Calculated properties

formula, symmetry, system, method, remark, result
AsOF, "Cc, monoclinic", electrons as charge carriers, r2SCAN + spin-orbit coupling, -, peak thermoelectric power factor per relaxation time at 300 K 20 ×10¹⁰ W/(m K² s); peak thermoelectric power factor per relaxation time at 600 K 47 ×10¹⁰ W/(m K² s); peak thermoelectric power factor per relaxation time at 900 K 67 ×10¹⁰ W/(m K² s)
Mg2PdO4, "Imma, orthorhombic", hole-type charge carriers, HSE06 + spin-orbit coupling, -, peak thermoelectric power factor per relaxation time at 300 K 15 ×10¹⁰ W/(m K² s); peak thermoelectric power factor per relaxation time at 600 K 34 ×10¹⁰ W/(m K² s); peak thermoelectric power factor per relaxation time at 900 K 47 ×10¹⁰ W/(m K² s)
InGaF6, "R-3, rhombohedral", electrons as charge carriers, r2SCAN + spin-orbit coupling, -, peak thermoelectric power factor per relaxation time at 300 K 3.0 ×10¹⁰ W/(m K² s); peak thermoelectric power factor per relaxation time at 600 K 8.4 ×10¹⁰ W/(m K² s); peak thermoelectric power factor per relaxation time at 900 K 15 ×10¹⁰ W/(m K² s)
MgCd7Te8, "F-43m, cubic", electrons as charge carriers, r2SCAN + spin-orbit coupling, -, peak thermoelectric power factor per relaxation time at 300 K 1.3 ×10¹⁰ W/(m K² s); peak thermoelectric power factor per relaxation time at 600 K 3.4 ×10¹⁰ W/(m K² s); peak thermoelectric power factor per relaxation time at 900 K 6.2 ×10¹⁰ W/(m K² s)
half-Heusler TaFeSb, F-43m, electrons, HSE06 + spin-orbit coupling, -, peak thermoelectric power factor per relaxation time at 300 K 7.5 ×10¹⁰ W/(m K² s); peak thermoelectric power factor per relaxation time at 600 K 21 ×10¹⁰ W/(m K² s); peak thermoelectric power factor per relaxation time at 900 K 53 ×10¹⁰ W/(m K² s)
CaAgBiF6, "P4_2nm, tetragonal", hole-type charge carriers, HSE06 + spin-orbit coupling, "The holes are so heavy that they may hop rather than move in bands, which the calculation assumes", peak thermoelectric power factor per relaxation time at 300 K 8.2 ×10¹⁰ W/(m K² s); peak thermoelectric power factor per relaxation time at 600 K 8.0 ×10¹⁰ W/(m K² s); peak thermoelectric power factor per relaxation time at 900 K 6.5 ×10¹⁰ W/(m K² s)
RhAsP, "P2_1/c, monoclinic", hole-type charge carriers, HSE06 + spin-orbit coupling, -, maximum PF/τ at 300 K with a Seebeck coefficient of at least 100 μV/K in magnitude 10 ×10¹⁰ W/(m K² s); maximum PF/τ at 600 K with a Seebeck coefficient of at least 100 μV/K in magnitude 40 ×10¹⁰ W/(m K² s)
HgAs2, "P-3m1, trigonal", hole-type charge carriers, HSE06 + spin-orbit coupling, -, peak thermoelectric power factor per relaxation time at 300 K 10 ×10¹⁰ W/(m K² s); peak thermoelectric power factor per relaxation time at 600 K 24 ×10¹⁰ W/(m K² s); peak thermoelectric power factor per relaxation time at 900 K 37 ×10¹⁰ W/(m K² s)
C2H8Li2N10O3, P-1, electrons, r2SCAN + spin-orbit coupling, "The electrons are so heavy that they may hop rather than move in bands, which the calculation assumes", peak thermoelectric power factor per relaxation time at 300 K 4.5 ×10¹⁰ W/(m K² s); peak thermoelectric power factor per relaxation time at 600 K 4.2 ×10¹⁰ W/(m K² s); peak thermoelectric power factor per relaxation time at 900 K 3.5 ×10¹⁰ W/(m K² s)
Ag2HgSiS4, "I-42m, tetragonal", hole-type charge carriers, r2SCAN + spin-orbit coupling, "The undoped crystal's own electrons and holes change the coefficient by 10 μV/K or more up to 10¹⁹ per cm³ at 900 K, and the second set's often at heavier doping and lower temperature too. Those values hang on the gap, and on giving electrons and holes the same relaxation time. r2SCAN usually makes a gap too narrow. HSE06 gives these bands a gap of 1.53 eV", peak thermoelectric power factor per relaxation time at 300 K 9.8 ×10¹⁰ W/(m K² s); peak thermoelectric power factor per relaxation time at 600 K 25 ×10¹⁰ W/(m K² s); peak thermoelectric power factor per relaxation time at 900 K 38 ×10¹⁰ W/(m K² s)
Cu3PS4, I-42m, holes, HSE06 + spin-orbit coupling, -, peak thermoelectric power factor per relaxation time at 300 K 40 ×10¹⁰ W/(m K² s); peak thermoelectric power factor per relaxation time at 600 K 88 ×10¹⁰ W/(m K² s); peak thermoelectric power factor per relaxation time at 900 K 110 ×10¹⁰ W/(m K² s)
Cd3ZnSe4, "P-43m, cubic", electrons as charge carriers, HSE06 + spin-orbit coupling, -, peak thermoelectric power factor per relaxation time at 300 K 1.4 ×10¹⁰ W/(m K² s); peak thermoelectric power factor per relaxation time at 600 K 3.7 ×10¹⁰ W/(m K² s); peak thermoelectric power factor per relaxation time at 900 K 6.7 ×10¹⁰ W/(m K² s)
LiBaPO4, P31c, electrons, HSE06 + spin-orbit coupling, -, peak thermoelectric power factor per relaxation time at 300 K 3.1 ×10¹⁰ W/(m K² s); peak thermoelectric power factor per relaxation time at 600 K 8.4 ×10¹⁰ W/(m K² s); peak thermoelectric power factor per relaxation time at 900 K 15 ×10¹⁰ W/(m K² s)
CuBe2GaS4, "I-42m, tetragonal", electrons as charge carriers, r2SCAN + spin-orbit coupling, -, peak thermoelectric power factor per relaxation time at 300 K 9.8 ×10¹⁰ W/(m K² s); peak thermoelectric power factor per relaxation time at 600 K 34 ×10¹⁰ W/(m K² s); peak thermoelectric power factor per relaxation time at 900 K 64 ×10¹⁰ W/(m K² s)
half-Heusler LiZnN, -, electrons as charge carriers, r2SCAN + spin-orbit coupling, -, peak thermoelectric power factor per relaxation time at 300 K 1.5 ×10¹⁰ W/(m K² s); peak thermoelectric power factor per relaxation time at 600 K 4.1 ×10¹⁰ W/(m K² s); peak thermoelectric power factor per relaxation time at 900 K 7.4 ×10¹⁰ W/(m K² s)
beta-Li3TaO4, -, electrons as charge carriers, r2SCAN + spin-orbit coupling, -, peak thermoelectric power factor per relaxation time at 300 K 9.8 ×10¹⁰ W/(m K² s); peak thermoelectric power factor per relaxation time at 600 K 16 ×10¹⁰ W/(m K² s); peak thermoelectric power factor per relaxation time at 900 K 18 ×10¹⁰ W/(m K² s)
MoN2, "P-6m2, hexagonal", electrons as charge carriers, r2SCAN + spin-orbit coupling, "The undoped crystal's own electrons and holes change the coefficient by 10 μV/K or more up to 10¹⁸ per cm³ at 900 K, and the second set's often at heavier doping and lower temperature too. Those values hang on the gap, and on giving electrons and holes the same relaxation time. r2SCAN usually makes a gap too narrow. HSE06 gives these bands a gap of 1.17 eV", maximum PF/τ at 300 K with a Seebeck coefficient of at least 100 μV/K in magnitude 18 ×10¹⁰ W/(m K² s)
delafossite CuScO2, "R-3m, rhombohedral", hole-type charge carriers, r2SCAN + spin-orbit coupling, -, peak thermoelectric power factor per relaxation time at 300 K 51 ×10¹⁰ W/(m K² s); peak thermoelectric power factor per relaxation time at 600 K 73 ×10¹⁰ W/(m K² s); peak thermoelectric power factor per relaxation time at 900 K 82 ×10¹⁰ W/(m K² s)
cubic SrTiO3, Pm-3m, holes, HSE06 + spin-orbit coupling, -, peak thermoelectric power factor per relaxation time at 300 K 32 ×10¹⁰ W/(m K² s); peak thermoelectric power factor per relaxation time at 600 K 68 ×10¹⁰ W/(m K² s); peak thermoelectric power factor per relaxation time at 900 K 94 ×10¹⁰ W/(m K² s)
CaLu2O4, "Cmcm, orthorhombic", hole-type charge carriers, r2SCAN + spin-orbit coupling, -, peak thermoelectric power factor per relaxation time at 300 K 9.3 ×10¹⁰ W/(m K² s); peak thermoelectric power factor per relaxation time at 600 K 21 ×10¹⁰ W/(m K² s); peak thermoelectric power factor per relaxation time at 900 K 29 ×10¹⁰ W/(m K² s)
alpha-Zn2SiO4, -, electrons as charge carriers, HSE06 + spin-orbit coupling, -, peak thermoelectric power factor per relaxation time at 300 K 2.6 ×10¹⁰ W/(m K² s); peak thermoelectric power factor per relaxation time at 600 K 7.3 ×10¹⁰ W/(m K² s); peak thermoelectric power factor per relaxation time at 900 K 13 ×10¹⁰ W/(m K² s)
zinc-blende GaAs, F-43m, holes, HSE06 + spin-orbit coupling, -, peak thermoelectric power factor per relaxation time at 300 K 7.6 ×10¹⁰ W/(m K² s); peak thermoelectric power factor per relaxation time at 600 K 28 ×10¹⁰ W/(m K² s); peak thermoelectric power factor per relaxation time at 900 K 58 ×10¹⁰ W/(m K² s)
Pt3Si, C2/m, holes, r2SCAN + spin-orbit coupling, "The undoped crystal's own electrons and holes change the coefficient by 10 μV/K or more up to 10²¹ per cm³ at 300 K, up to 10²¹ at 600 K and up to 10²¹ at 900 K, and the second set's often at heavier doping and lower temperature too. Those values hang on the overlap, and on giving electrons and holes the same relaxation time", peak thermoelectric power factor per relaxation time at 300 K 8.1 ×10¹⁰ W/(m K² s); peak thermoelectric power factor per relaxation time at 600 K 18 ×10¹⁰ W/(m K² s); peak thermoelectric power factor per relaxation time at 900 K 16 ×10¹⁰ W/(m K² s)
SrYAgSe2S, Cmcm, holes, r2SCAN + spin-orbit coupling, -, peak thermoelectric power factor per relaxation time at 300 K 5.7 ×10¹⁰ W/(m K² s); peak thermoelectric power factor per relaxation time at 600 K 20 ×10¹⁰ W/(m K² s); peak thermoelectric power factor per relaxation time at 900 K 35 ×10¹⁰ W/(m K² s)